Compound & Space group & System & Theory & Remark & Result \\
\hline
amorphous Ge22Se78 & - & - & HSE & a learned potential made the glass & calculated band gap excluding tail states 2.342 eV \\
perovskite YScO3 & - & Sc_i & HSE & - & (+3/+2) defect level above the top of the valence band 4.35 eV; (+3/+2) defect level below the bottom of the conduction band 1.98 eV; (+2/+1) defect level above the top of the valence band 4.85 eV; (+2/+1) defect level below the bottom of the conduction band 1.48 eV; (+1/0) defect level above the top of the valence band 5.34 eV; (+1/0) defect level below the bottom of the conduction band 0.99 eV \\
Sr2LaMoO6 & #14 & - & r²SCAN+U & without LO-TO splitting & highest phonon wavenumber at q = 0 (without LO–TO splitting) 743 cm-1 \\
In2CuAg & Pm & - & HISS & - & calculated bandgap 0.0 eV \\
Ba3SrTe4 & Cmmm & - & r²SCAN+rVV10 & - & barium 5p occupation number per atom 6.0; occupied Ba 5p band center relative to the valence band maximum -12.54 eV; tellurium 5s occupation number per atom 1.9; occupied Te 5s band center relative to the valence band maximum -9.39 eV; tellurium 5p occupation number per atom 5.4; occupied Te 5p band center relative to the valence band maximum -1.04 eV \\
Cs3Co2F9 & C2/c & - & r²SCAN+U & without LO-TO splitting & highest phonon wavenumber at q = 0 (without LO–TO splitting) 563 cm-1 \\
V2O5 & C2/m & Nb on V's site & r²SCAN+rVV10 with HSE06 band edges & - & (+2/0) defect level above the top of the valence band 0.74 eV; (+2/0) defect level below the bottom of the conduction band 2.40 eV \\
Si4GeSn3 & #156 & +0.8% biaxial strain in the (0001) plane & r²SCAN+D3(BJ) & - & density of states within about 0.2 eV of the Fermi energy 0.020 states/eV per atom; E(ε) − E(0) 1.556 meV per atom; average of the two in-plane principal stresses (tension taken as positive) 1.222 GPa \\
Bi2O2Te & I4/mmm & -0.8% biaxial strain in the (001) plane & GGA-PBEsol & - & lowest zone-center optical phonon frequency (negative if imaginary) 59.10 cm-1 \\
Sr2NiAgN & #123 & - & r²SCAN & - & DOS(EF) 0.47 per eV per atom \\
NaPtIn5 & #123 & - & r²SCAN & - & reflectance at 450 nm 70 %; reflectance at 550 nm 78 %; reflectance at 633 nm 76 %; reflectance at 650 nm 75 % \\
CaHfPt2Al & #119 & - & r²SCAN & - & basal-plane resistivity due to electron-phonon scattering at 300 K 36.57 μΩ cm; phonon-induced electrical resistivity in the c direction at 300 K 46.08 μΩ cm; λ 0.504; electron mean free path at 300 K 3.959 nm \\
Ba2Au4Ge3As & #115 & - & r²SCAN & - & ratio of absorption cross-section to particle volume for a small sphere suspended in water at wavelengths of 400 to 700 nm 21 μm²/μm³; ratio of absorption cross-section to particle volume for a small sphere suspended in water at wavelengths of 700 to 1350 nm 6.8 μm²/μm³ \\
Cd3Mg2S4Te & #160 & - & GW (G0W0 from r²SCAN) & - & calculated bandgap 1.9 eV \\
ZrTaNbIr & #216 & - & r²SCAN & - & real relative permittivity (n² − k²) at 633 nm -0.69; ε2 at 633 nm 24 \\
SrMg2CoGa & #123 & - & r²SCAN & - & position of the reflectivity dip 540 nm; dip reflectance 44 % \\
TiCu8Zn2 & #12 & - & r²SCAN & - & maximum ρλ over the transport axes 20.5 ×10⁻¹⁶ Ω m² \\
AuCu2Zn & #119 & - & GGA-PBEsol & doubtful: differences from other cells or methods may come from unequal k-meshes, smearings or other settings & lowest zone-center optical phonon frequency (negative if imaginary) 96.93 cm-1 \\
Ti5PtZn2 & #139 & - & r²SCAN & - & imaginary dielectric function ε2 (interband only) at 0.5 eV 90; imaginary dielectric function ε2 (interband only) at 0.75 eV 57; imaginary dielectric function ε2 (interband only) at 1 eV 49; imaginary dielectric function ε2 (interband only) at 1.25 eV 36; imaginary dielectric function ε2 (interband only) at 1.5 eV 25; imaginary dielectric function ε2 (interband only) at 2 eV 17 \\
Ni3CuAl4 & #123 & - & r²SCAN & - & ħω_p 6.38 eV; rms band velocity at the Fermi level 7.61 ×10⁵ m/s; ρ0λ product 9.42 ×10⁻¹⁶ Ω m²; min. plasma freq. 5.79 eV; ħω_p (max) 6.66 eV; electrical resistivity times electron mean free path (ρ·λ) for transport along the best axis 8.76 ×10⁻¹⁶ Ω m² \\
Ba2Au4GaSi3 & #115 & - & r²SCAN & - & CIE L* 78; a* (CIELAB colour) -3; CIE 1976 b* coordinate 6; CIELAB chroma C* 6 \\
Ba4Ta2WO12 & R3m & - & r²SCAN & - & centre wavenumber of the strongest Raman band 324 cm-1; percentage of the total Raman spectral area in the strongest line 22; Raman scattering efficiency S of the strongest mode 230 ×10⁻⁹ per cm per sr; total Raman efficiency S_tot 1000 ×10⁻⁹ per cm per sr; average electronic contribution to the dielectric constant 4.44 \\
monazite-type LaAsO4 & P21/c & electrons & r²SCAN with spin–orbit coupling & - & 900 K Seebeck coefficient when doped to 1e+18 carriers per cubic centimeter -652 μV K⁻¹; 900 K Seebeck coefficient when doped to 1e+19 carriers per cubic centimeter -454 μV K⁻¹; 900 K Seebeck coefficient when doped to 1e+20 carriers per cubic centimeter -263 μV K⁻¹; 900 K Seebeck coefficient when doped to 1e+21 carriers per cubic centimeter -103 μV K⁻¹ \\
BaAu2O2 & #141 & - & r²SCAN & - & mean electronic dielectric constant ε∞ 5.897; long-wavelength refractive index n∞ averaged over polarisation directions 2.428 \\
Sn3As2Te6 & #166 & - & r²SCAN+rVV10 & - & G-modulus 26.9 GPa; E-modulus 66.4 GPa; Poisson's ratio 0.23; crystallographic density Dx 6.44 g/cm^3; bulk modulus −V(∂P/∂V) 39.6 GPa; elastic anisotropy (universal index) 2.2 \\
La6Pd2Ga & #71 & - & r²SCAN & - & volume 30 Å^3/atom \\
glassy Hf0.5La0.39Al0.11O1.43N0.214 & - & - & r²SCAN+rVV10 & a learned potential made the glass; this method failed its lab check; its conductivities tend to be low & κAF at 100 K 0.398 W/m·K; κAF at 150 K 0.535 W/m·K; κAF at 200 K 0.634 W/m·K; κAF at 250 K 0.704 W/m·K; κAF at 400 K 0.813 W/m·K; κAF at 500 K 0.846 W/m·K \\
Ba4PdIn3 & Pmm2 & - & r²SCAN & - & volume 39 Å^3/atom \\
UCo5Si3 & #123 & - & GGA-PBEsol & doubtful & net magnetic moment μ 0.6 Bohr magnetons per atom \\
YAuNi & #74 & - & SG4 & - & volume 17 Å^3/atom \\
WCu4 & #6 & neutral Cu_W (14-fold site), 30-atom cell & r²SCAN & - & density of states within about 0.4 eV of the Fermi energy 0.522 states/eV per atom \\
TmRhIn & #189 & - & r²SCAN & metallic, and in good metals electrons carry most of the heat & K/G 3.50; longitudinal wave velocity 3.84 km s⁻¹; transverse sound velocity 1.75 km s⁻¹; average speed of sound 1.97 km s⁻¹; Debye temperature TD 215 K; minimum lattice thermal conductivity κ_min 0.55 W/m·K \\